We ran r2SCAN on LiPb2OsO6 (P21/c, no. 14) and found that its cell volume V is 251.2 Å³ and its number of formula units Z is 2.
When Cu3AsS4 (Pmm2, no. 25) is calculated with PBEsol (remark: doubtful: it relaxed to a cell whose proportions differ from the given one's by over 8%), the unit cell volume (8 atoms) is 144.6 Å³ and the volume per atom is 18.08 Å³.